First-principles data

Within r2SCAN meta-GGA, CuZn2Al [R-3m] is found to have a unit cell volume (hexagonal axes) of 166.4 Å³ and a number of formula units Z of 3.
Sn2SiTe3S [Cm] was studied in HSE06 hybrid DFT, where its unit cell volume equals 513.8 Å³, its number of atoms in the cell equals 14 and its volume per atom equals 36.70 Å³.
ZnIn₂SeS₂ [#156] was studied in r2SCAN+rVV10, where its unit cell volume (Z = 1) equals 152.3 Å³.
BaU4O10 [I4/mmm] was studied in r2SCAN+U, where its unit cell volume (Z = 2) equals 421.2 Å³ and its volume per atom equals 14.04 Å³.